We ran r2SCAN+rVV10 on Cu(111) [Fm$\bar{3}$m] on top of CsPbBr$_3$(010) [Pnma] (remark: this method failed a lab check: work of separation) and found that its separation work is 0.782 J m-2.

We ran r2SCAN+rVV10 on NiAl(111) [Pm$\bar{3}$m] on top of MoTe$_2$(0001) [P6$_3$/mmc] (remark: this method failed a lab check: work of separation) and found that its separation work is 1.08 J m-2.

When Ta$_2$C(01$\bar{1}$1) [P$\bar{3}$m1] on top of ZnS(110) [F$\bar{4}$3m] is calculated with r2SCAN+rVV10 (remark: this method failed a lab check: work of separation), the separation work is 1.69 J m-2.

We ran r2SCAN+rVV10 on R-3m RbLuO2(0001) on P42/mnm ZnF2(101) and found that its separation work is 0.33 J m-2, its shortest interatomic distance across the interface is 2.90 angstrom and its interface dipole barrier is -2.75 eV.

We ran r2SCAN+rVV10 on SrPd$_5$(10$\bar{1}$0) [P6/mmm] on top of TaB(010) [Cmcm] and found that its separation work is 5.45 J m-2, its shortest interatomic distance across the interface is 2.32 angstrom and its contact potential difference V$_{CPD}$ is 0.881 eV.

We ran r2SCAN+rVV10 on P213 PdGa(110) on Pm-3m SrHg(110) and found that its separation work is 1.98 J m-2, its shortest interatomic distance across the interface is 2.70 angstrom and its contact potential difference V$_{CPD}$ is 1.62 eV.

When C2/m BaBiO3(111) on I-42d AgAlSe2(101) is calculated with r2SCAN+rVV10, the separation work is 1.48 J m-2, the shortest interatomic distance across the interface is 1.71 angstrom and the interface dipole barrier is -1.47 eV.

We ran r2SCAN+rVV10 on Rh(111) [Fm$\bar{3}$m] on top of ZrN(100) [Fm$\bar{3}$m] and found that its separation work is 3.47 J m-2, its shortest interatomic distance across the interface is 2.29 angstrom and its contact potential difference V$_{CPD}$ is 3.07 eV.

We ran r2SCAN+rVV10 on Li$_3$TeO$_3$(OH) in bilayer form and found that its interfacial work of separation is 0.307 J m-2, its interlayer shear force constant per unit area is 38.4 GPa/nm and its vertical separation Δz from the lower layer's top atom to the upper layer's bottom atom is 0.529 angstrom.

When ZnSiO$_3$(110) [C2/c] on top of HfGeO$_4$(001) [I4$_1$/a] is calculated with r2SCAN+rVV10, the separation work is 1.04 J m-2, the shortest interatomic distance across the interface is 1.93 angstrom and the interface dipole barrier is 0.114 eV.

When the CuPd(110)/Ca-ended CaZrO$_3$(010) (orthorhombic perovskite structure) interface is calculated with r2SCAN+rVV10 (remark: this method failed a lab check: a work of adhesion's change between two substrates), the ideal work of separation (W$_{sep}$) is 1.18 J m-2, the work of adhesion (capped at twice the metal surface energy) is 1.18 J m-2 and the Young's contact angle is 113 degrees.

We ran r2SCAN+rVV10 on CaGe$_2$O$_5$(100) [P$\bar{1}$] on top of ScAl$_3$N$_4$(010) [Cm] [wurtzite (11-20)] and found that its separation work is 1.77 J m-2, its shortest interatomic distance across the interface is 1.76 angstrom and its interface dipole barrier is 1.58 eV.

When YPd$_3$(100) [Pm$\bar{3}$m] on top of TaN(100) [Fm$\bar{3}$m] is calculated with r2SCAN+rVV10, the separation work is 2.50 J m-2, the shortest interatomic distance across the interface is 2.41 angstrom and the contact potential difference V$_{CPD}$ is 1.61 eV.

We ran r2SCAN+rVV10 on Al$_5$C$_3$N(0001) [P6$_3$/mmc] on top of MoS$_2$(0001) [P6$_3$/mmc] and found that its separation work is 0.77 J m-2, its shortest interatomic distance across the interface is 2.60 angstrom and its interface dipole barrier is -1.01 eV.

We ran r2SCAN+rVV10 on F-43m BeTe(110) on F-43m GaAs(110) and found that its separation work is 1.41 J m-2, its shortest interatomic distance across the interface is 2.22 angstrom and its interface dipole potential step is -0.10 eV.

When NbRuSb(110) [F$\bar{4}$3m] on top of BAs(110) [F$\bar{4}$3m] is calculated with r2SCAN+rVV10, the separation work is 2.03 J m-2, the shortest interatomic distance across the interface is 2.22 angstrom and the interface dipole barrier is -0.80 eV.

We ran r2SCAN+rVV10 on P4/nmm CaHCl(001) on P63/mmc MoS2(0001) and found that its separation work is 0.237 J m-2, its shortest interatomic distance across the interface is 3.44 angstrom and its interface dipole barrier is 0.0340 eV.

When Pnma Sb2Se3(100) on R3m BaTiO3(11-20) is calculated with r2SCAN+rVV10, the separation work is 0.55 J m-2, the shortest interatomic distance across the interface is 3.01 angstrom and the interface dipole barrier is 0.01 eV.

We ran r2SCAN+rVV10 on LaMg$_3$(111) [Fm$\bar{3}$m] on top of BN(0001) [P6$_3$/mmc] (remark: this method failed a lab check: work of separation) and found that its separation work is 0.433 J m-2.

We ran r2SCAN+rVV10 on Mg$_2$Sn(110) [Fm$\bar{3}$m] on top of KBr(100) [Fm$\bar{3}$m] and found that its separation work is 0.345 J m-2, its shortest interatomic distance across the interface is 2.75 angstrom and its interface dipole barrier is 2.22 eV.

When Pt(111) on MgSiN2(100) (β-NaFeO2 structure) is calculated with r2SCAN+rVV10 (remark: this method failed its lab check), the ideal work of separation (W$_{sep}$) is 2.56 J m-2, the work of adhesion (capped at twice the metal surface energy) is 2.56 J m-2 and the Young's contact angle is 77 degrees.

When TiSi$_2$(021) [Cmcm] on top of ZnAs(100) [Pbca] is calculated with r2SCAN+rVV10 (remark: this method failed a lab check: work of separation), the separation work is 1.21 J m-2.

When MoS$_2$(0001) [P6$_3$/mmc] on top of CaMg$_2$Bi$_2$(0001) [P$\bar{3}$m1] is calculated with r2SCAN+rVV10, the separation work is 0.47 J m-2 and the shortest interatomic distance across the interface is 2.70 angstrom.

When K(110) on Hf-ended SrHfO3(101) (orthorhombic perovskite structure) is calculated with r2SCAN+rVV10 (remark: this method failed a lab check: a work of adhesion's change between two substrates), the ideal work of separation (W$_{sep}$) is 0.69 J m-2, the work of adhesion (capped at twice the metal surface energy) is 0.26 J m-2 and the Young's contact angle is 0 degrees.

When Cmcm Zr3AlN(001) on P-4m2 Si3Ge(210) [diamond structure (310)] is calculated with r2SCAN+rVV10 (remark: this method failed a lab check: work of separation), the separation work is 2.84 J m-2.

We ran r2SCAN+rVV10 on KMgF$_3$(100) [Pm$\bar{3}$m] on top of KZnF$_3$(100) [Pm$\bar{3}$m] and found that its separation work is 1.41 J m-2, its shortest interatomic distance across the interface is 1.96 angstrom and its interface dipole barrier is 1.11 eV.

We ran r2SCAN+rVV10 on InP(111)B [F$\bar{4}$3m] on top of Ge$_2$Sb$_2$Te$_5$(0001) [P$\bar{3}$m1] and found that its separation work is 0.41 J m-2, its shortest interatomic distance across the interface is 3.16 angstrom and its interface dipole barrier is 0.38 eV.

When Im-3m Mo(110) on Fm-3m Ba2MgWO6(110) is calculated with r2SCAN+rVV10 (remark: this method failed a lab check: work of separation), the separation work is 1.65 J m-2.

We ran r2SCAN+rVV10 on Cr$_2$AlC(0001) [P6$_3$/mmc] on top of YScO$_3$(110) [Pnma] (remark: this method failed a lab check: work of separation) and found that its separation work is 1.84 J m-2.

We ran r2SCAN+rVV10 on MgO(100) [Fm$\bar{3}$m] on top of NaBr(100) [Fm$\bar{3}$m], fit 2 and found that its separation work is 0.285 J m-2, its shortest interatomic distance across the interface is 2.65 angstrom and its interface dipole barrier is -0.00222 eV.

When the Co(0001)/PtCoO$_2$(01$\bar{1}$2) (delafossite structure) interface is calculated with r2SCAN+rVV10, the ideal work of separation (W$_{sep}$) is 2.73 J m-2, the work of adhesion (capped at twice the metal surface energy) is 2.73 J m-2, the Young's contact angle is 86 degrees and the interface distance d$_{int}$ is 1.78 angstrom.

When the Pd(001)/SrF$_2$(110) (fluorite structure) interface is calculated with r2SCAN+rVV10 (remark: this method failed a lab check: a work of adhesion's change between two substrates), the ideal work of separation (W$_{sep}$) is 0.65 J m-2, the work of adhesion (capped at twice the metal surface energy) is 0.65 J m-2 and the Young's contact angle is 134 degrees.